DFT results

compound, symmetry, method, volume of the unit cell [Å³], number of formula units Z
SrMgSn, P4/nmm, r²SCAN, 181.6, 2